HfAlLaBaO6 (space group R3) was studied in r²SCAN, where its cell volume (hexagonal axes, 30 atoms) equals 380.1 Å³.
Ru3Zr3GeSi2 (space group P-62m) was studied in SevenNet-0 (machine-learned potential), where its cell volume equals 148.4 Å³, its number of formula units Z equals 1 and its volume per atom equals 16.49 Å³.
Within LDA, BeLiVO4 (space group I-4) is found to have a cell volume (Z = 2) of 147.3 Å³.
NiYSb (space group F-43m) was studied in rVV10, where its cell volume equals 263.3 Å³ and its number of atoms in the cell equals 12.